r2SCAN+rVV10 run on amorphous Sc–Hf–Zr–O–N (13.6 at.% Sc, 12.9 at.% Hf, 10.3 at.% Zr, 55.6 at.% O and 7.6 at.% N) (remark: a learned potential made the glass) finished: Cahill-Pohl lower limit to the thermal conductivity at room temperature = 1.1 W/(m·K), Cahill minimum lattice thermal conductivity κ_min at high temperature = 1.2 W/(m·K), longitudinal wave velocity = 5.78 km s⁻¹, shear wave speed = 3.00 km s⁻¹